First-principles data

According to SevenNet-l3i5 (machine-learned potential), Mg4 N6 Nb1 Ta1 (Cm, no. 8) has a cell volume of 325.0 Å³ and a number of formula units Z of 2.
At the GGA-PBEsol level, Al1 Ge1 La1 O6 Ti1 (F-43m, no. 216) shows a cell volume of 438.5 Å³ and a number of atoms in the cell of 40.
According to r²SCAN, Mg1 N4 Re1 Sr2 (P21/m, no. 11) has a cell volume of 243.7 Å³, a number of formula units Z of 2 and a volume per atom of 15.23 Å³.
According to GGA-PBEsol, Be1 Hg1 S2 (Cm, no. 8) has a cell volume (16 atoms) of 302.0 Å³.
At the HSE level, Ta3Pt (Pm-3n) shows a cell volume of 137.5 Å³, a number of formula units Z of 2 and a volume per atom of 17.19 Å³.
At the LDA level, S1 Sc2 Se3 Tl2 (P3m1, no. 156) shows a cell volume of 185.7 Å³ and a number of formula units Z of 1.
At the r²SCAN level, Cd1 Li2 Pt1 (F-43m, no. 216) shows a cell volume (16 atoms) of 252.7 Å³ and a volume per atom of 15.80 Å³.
According to r²SCAN, Cd1 O2 Zn1 (I41/amd, no. 141) has a cell volume of 185.2 Å³ and a number of formula units Z of 4.
According to r²SCAN, CaHgTi2O6 (I-42m) has a cell volume (20 atoms) of 225.8 Å³.
At the PET-OMAD-S+D3(BJ) (machine-learned potential) level, alpha-quartz GeO2 (P3221) shows a cell volume (9 atoms) of 117.7 Å³.
According to r²SCAN, As2 Cd1 K4 (R-3m, no. 166) has a cell volume (hexagonal axes, 21 atoms) of 807.2 Å³.
At the MACE-MPA-0 (machine-learned potential) level, Ge5 Pb2 Si5 (P3m1, no. 156) shows a cell volume (12 atoms) of 294.7 Å³.
According to AM05, Bi2 K1 Mg2 Na1 (P4mm, no. 99) has a cell volume of 188.0 Å³ and a number of formula units Z of 1.
According to GGA-PBEsol, Ag2 Ti3 (I4/mmm, no. 139) has a cell volume of 164.5 Å³ and a number of atoms in the cell of 10.
At the r²SCAN level, Ba3 Fe2 Mn1 O9 (P-6m2, no. 187) shows a cell volume (30 atoms) of 379.2 Å³ and a volume per atom of 12.64 Å³.
At the HSE level, Al1 Ga3 N3 P1 (Cm, no. 8) shows a cell volume (16 atoms) of 210.7 Å³.
At the PET-OMAD-S (machine-learned potential) level, HfTiV2Ge2 (Cmcm) shows a cell volume (24 atoms) of 370.3 Å³ and a volume per atom of 15.43 Å³.
At the GGA-PBEsol level, Cd1 Ge2 Re3 (P6/mmm, no. 191) shows a cell volume of 106.1 Å³, a number of atoms in the cell of 6 and a volume per atom of 17.68 Å³.
At the r²SCAN level, Ca1 O4 Rh2 (Fd-3m, no. 227) shows a cell volume of 697.8 Å³, a number of formula units Z of 8 and a volume per atom of 12.46 Å³.
According to GGA-PBEsol, As1 Sb1 Sr4 (Cmcm, no. 63) has a cell volume of 813.7 Å³, a number of formula units Z of 4 and a volume per atom of 33.90 Å³.
At the r2SCAN+rVV10 level, Al1 H4 K1 O14 P4 (P-1, no. 2) shows a cell volume of 260.9 Å³, a number of formula units Z of 1 and a volume per atom of 10.87 Å³.
At the r²SCAN level, Cd1 Co4 O5 (I-4m2, no. 119) shows a cell volume (Z = 2) of 250.6 Å³ and a volume per atom of 12.53 Å³.
At the GGA-PBE level, Na2Gd2MgS5 (Cmcm) shows a cell volume of 977.2 Å³ and a number of formula units Z of 4.
At the r²SCAN level, Al4 Ba1 Rh4 (P4/mmm, no. 123) shows a cell volume of 157.9 Å³ and a number of atoms in the cell of 9.
According to GGA-PBE, Ca3Ag2Al7 (R-3m) has a cell volume (hexagonal axes, Z = 3) of 738.7 Å³.
According to r²SCAN, Co1 Ge1 Li1 Ti1 (F-43m, no. 216) has a cell volume of 193.6 Å³, a number of atoms in the cell of 16 and a volume per atom of 12.10 Å³.
According to MACE-MPA-0+D3(BJ) (machine-learned potential), zirconium silicon selenide (P4/nmm, no. 129) has a cell volume of 106.9 Å³, a number of atoms in the cell of 6 and a volume per atom of 17.81 Å³.
At the MACE-MPA-0 (machine-learned potential) level, Ti3V3MoNi (R-3) shows a cell volume (hexagonal axes) of 690.4 Å³ and a number of atoms in the cell of 48.
At the r2SCAN+SOC level, Al5 Ta1 Ti1 W1 (P4/mmm, no. 123) shows a cell volume (8 atoms) of 126.0 Å³.
At the BEEF-vdW level, Al2 Au1 Ga1 Y3 Zn2 (Amm2, no. 38) shows a cell volume (Z = 2) of 371.6 Å³.
According to HSE, Cu1 Li4 Si1 (P4/mmm, no. 123) has a cell volume of 114.9 Å³, a number of atoms in the cell of 6 and a volume per atom of 19.15 Å³.
According to rev-vdW-DF2, C3 Pb1 Si3 Sn1 (P3m1, no. 156) has a cell volume (8 atoms) of 122.0 Å³ and a volume per atom of 15.25 Å³.